[r2SCAN+rVV10] amorphous 83.7TiO2–16.3Nb2O5 (mol%) (remark: a learned potential made the glass): volumetric mass density = 4.09 g/cm³
[DFT (r2SCAN)] FrCa2Ta3O10 in P4/mmm, no. 123: electron eff. mass (ab plane) = 0.30 m_0
[r2SCAN+rVV10] RbInSnCl4 in I4mm: distance to the convex hull = 141 meV atom⁻¹, E_coh = 3.14 eV/atom, crystal density = 3.18 g/cm³, formation energy E_f calculated with spin–orbit coupling (SOC) = -1.389 eV/atom
[r2SCAN+rVV10 shifted to the HSE06 gap] PCl3 in Pnma, no. 62: refractive index n along [100] at λ = 589 nm = 1.76, n_b(589 nm) = 1.91, refractive index at 589 nm for light polarized along c = 1.91
[hybrid DFT (HSE06)] Au3AgSn3 in R-3, (10-11) surface, 12.9 Å film: DOS within ~0.2 eV of E_F = 0.371 states/eV per atom
[DFT (r2SCAN)] CuMnAsS4 in Imma, no. 74: average second-order on-site IFC of Cu atoms = 74 N/m, average second-order on-site IFC of Mn atoms = 147 N/m, average second-order on-site IFC of As atoms = 104 N/m, average second-order on-site IFC of S atoms = 110 N/m
[r2SCAN+rVV10 with HSE06 band edges] Sr4SeS3 in C2/m, no. 12, Se_i defect: number of unpaired spins in charge state +2 = 0.00, number of unpaired spins in charge state +1 = 1, number of unpaired spins in charge state 0 = 0.00
[r2SCAN+rVV10] KInS2 in P63/mmc, no. 194: crystal density = 3.83 g/cm³, formation energy with respect to competing phases = 14 meV atom⁻¹, E_coh = 3.57 eV/atom
[DFT (r2SCAN)] Rh2FeSb in I4/mmm (remark: without LO-TO splitting): highest optical phonon frequency at Γ = 215 1/cm
[DFT (r2SCAN)] Sc5Mg2Rh2Pd in P4/mbm, no. 127: N_3d(E_F) of Sc in states/(eV·Sc atom) = 1.03, N_4d(E_F) of Rh in states/(eV·Rh atom) = 0.26, N_4d(E_F) of Pd in states/(eV·Pd atom) = 0.19
[SCAN] ScAl5N6 in P-4m2, no. 115: calculated lowest direct bandgap = 3.215 eV
[SevenNet-l3i5 (machine-learned potential)] Y2HfN3 in P-3m1, no. 164: C44 = 109.5 GPa, Poisson's ratio ν_H in the Hill approximation = 0.272, speed of sound (longitudinal, polycrystalline) = 6.433 km s⁻¹, transverse wave speed c_T in a polycrystalline solid = 3.600 km s⁻¹, elastic Debye temperature θ_D = 500.5 K
[DFT (r2SCAN)] MgPdIn5 in P4/mmm: ρλ along the worst axis = 12.5 ×10⁻¹⁶ Ω m²
[phonons alone in r2SCAN, at 300 K] Cr4C3N in P-6m2, no. 187, spin-orbit: if heavy: electron-phonon resistivity ρ_e-ph at T = 300 K = 7.81 micro-ohm cm, r2SCAN electron mean free path at 300 K, including any spin-orbit correction = 22.4 nm
[DFT (r2SCAN)] LuPt2Si2 in P4/nmm, (001) surface, ending in Lu over Pt: work function Φ = 3.24 eV
[DFT (r2SCAN)] RbYSi2O6 in C2/c, no. 15: E(VB) − E(VB−1) = 0.00 eV